Calculated properties

barium phosphide (BaP) (space group Pbca, No. 61), T = 600 K by r²SCAN+rVV10 => median free path (heat carriers) 12 nm, median speed (heat carriers) 1.8 km/s, median lifetime (heat carriers) 6.6 ps
In2CrTiF8 (indium chromium titanium fluoride) (space group P-1), at a temperature of 300 K by r²SCAN+U+rVV10 => median free path (heat carriers) 1.7 nm, median speed (heat carriers) 2.2 km/s, median lifetime (heat carriers) 0.64 ps